Crystal; Space group; Functional; Highest linear electro-optical (Pockels) coefficient [pm/V]; max. electro-optic FOM (n³r) [pm/V]; Largest electro-optic n³r normalised to the permittivity along the field [pm/V]
ordered W₀.₅Mo₀.₅O₃; Amm2; r²SCAN; 1.84; 19.0; 1.82
HfP2S6; R3; r2SCAN and r2SCAN+rVV10; 2.95; 49.2; 4.58
SrZnB₂O₅; C2; r²SCAN; 2.25; 11.1; 1.28
RhSeF; P3m1; r2SCAN and r2SCAN+rVV10; 7.04; 221; 20.0
tin monoxide (SnO); Pca2₁; r2SCAN and r2SCAN+rVV10; 1.52; 23.4; 1.87
hemimorphite (Zn₄Si₂O₇(OH)₂·H₂O); -; r²SCAN; 0.88; 3.85; 0.71
CdBeS2; Pmc21; r²SCAN; 1.89; 23.7; 2.66
AgCd₂InS₄; I4̄2m; r2SCAN and r2SCAN+rVV10; 3.45; 50.6; 5.51